ZrRu2 (P63/mmc) by r2SCAN meta-GGA -> unit cell volume (Z = 4) 196.2 Å³
Sb$_{4}$SSe$_{5}$ (C2/m, #12) by r2SCAN meta-GGA -> unit cell volume 582.8 Å³, number of formula units Z 2, volume per atom 29.14 Å³
Nb5MoCo4 (P4/mmm) by SOGGA -> unit cell volume 141.6 Å³, number of atoms in the cell 10, volume per atom 14.16 Å³
tungsten vanadium sulfide (WVS4) (Cm, monoclinic) by vdW-DF-cx -> unit cell volume 204.8 Å³, number of atoms in the cell 12, volume per atom 17.07 Å³
SiO2 (P6422) by GGA-PBE -> unit cell volume 126.2 Å³, number of atoms in the cell 9
D022 TaAl3 (I4/mmm) by GGA-PBEsol -> unit cell volume 124.8 Å³, number of formula units Z 2
Ba$_{3}$Zr$_{2}$HfO$_{9}$ (P$\bar{3}$m1, #164) by SevenNet-l3i5 (machine-learned potential) -> unit cell volume (15 atoms) 228.3 Å³
Pd$_{2}$PtAl (P4/mmm, #123) by GGA-PBEsol -> unit cell volume (Z = 1) 57.10 Å³
Ti2CN (P4/mmm) by AM05 -> unit cell volume (4 atoms) 38.19 Å³
Ti$_{2}$Mn$_{3}$Ge (P6$_{3}$/mmc, #194) by r2SCAN meta-GGA -> unit cell volume 170.0 Å³, number of formula units Z 2
AgCuZnAlSe$_{4}$ (I$\bar{4}$, #82) by r2SCAN+rVV10 -> unit cell volume (Z = 2) 363.0 Å³
Ba$_{2}$NiIrO$_{6}$ (R$\bar{3}$m, #166) by r2SCAN meta-GGA -> unit cell volume (hexagonal axes, Z = 6) 811.2 Å³, volume per atom 13.52 Å³
chalcopyrite magnesium silicon arsenide (I$\bar{4}$2d, #122) by r2SCAN meta-GGA -> unit cell volume (Z = 4) 373.4 Å³, volume per atom 23.34 Å³
CdTiBr6 (R-3) by optB88-vdW -> unit cell volume (hexagonal axes, Z = 3) 668.7 Å³
YPd$_{2}$Si$_{2}$ (I4/mmm, #139) by MACE-MPA-0 (machine-learned potential) -> unit cell volume (10 atoms) 171.9 Å³, volume per atom 17.19 Å³
RbLiSO4 (P63) by MACE-MPA-0 (machine-learned potential) -> unit cell volume 221.2 Å³, number of formula units Z 2, volume per atom 15.80 Å³